DFT results

[r2SCAN+rVV10] NbCuSiSb in Pmmn: unit-cell volume = 1315 Å³, number of atoms in the cell = 80
[r2SCAN] Nb4Mo3Ru2 in P-3m1: cell volume V (Z = 1) = 145.5 Å³
[LAK] LuCoC2 in Amm2: volume of the conventional unit cell = 93.12 Å³, number of atoms in the cell = 8
[PET-OMat-S (machine-learned potential)] Ti5Zn2 in C2/m: unit cell volume (14 atoms) = 227.7 Å³
[r2SCAN+rVV10] In2UI8 in C2/m: volume of the conventional unit cell (Z = 2) = 1032 Å³
[SevenNet-0 (machine-learned potential)] InAl5P6 in Cm: conventional cell volume = 519.6 Å³, number of formula units Z = 2
[PET-OMat-S (machine-learned potential)] Pt2B in Pnnm: unit-cell volume (6 atoms) = 79.87 Å³
[PBEsol] SiGe in Pmma: unit cell volume (4 atoms) = 85.08 Å³, volume per atom = 21.27 Å³
[r2SCAN+rVV10] SnSbTe3 in P21/m: unit cell volume = 323.6 Å³, number of formula units Z = 2
[r2SCAN+U+rVV10] RbKMnCl6 in P312: conventional cell volume (Z = 1) = 283.1 Å³
[r2SCAN] ScFe4Zn in F-43m: volume of the conventional unit cell (24 atoms) = 332.6 Å³
[optB88-vdW] TiMoAl6 in C2/m: unit cell volume (Z = 2) = 248.0 Å³